DFT results

intermetallic La₄PtAu (space group P2₁/m); r²SCAN; elastic constant (C44): 21.2 GPa; elastic constant (C55): 22.9 GPa; elastic constant (C66): 10.1 GPa; elastic constant (C15): -12.3 GPa; elastic constant (C25): -0.2 GPa; elastic constant (C35): 0.1 GPa
InSb₄Te₇ (space group P3̄m1); r2SCAN+rVV10; shear modulus: 16.9 GPa; Young's modulus: 43.4 GPa; Poisson ratio: 0.28; density: 6.43 g/cm³; hydrostatic bulk modulus: 31.8 GPa; universal anisotropy index: 1.8